With r2SCAN+rVV10, we obtain for C13H20O7 [P21] a hole mass (along b) of 22 m_e and a hole mass (along [10−1]) of 33 m_e. Calculations on Na5GeAs3 [P21/c] with DFT (r2SCAN) yield an energy above hull of 0.0 meV/atom, a cohesive energy of 2.51 eV/atom and a density of 3.27 g/cm³.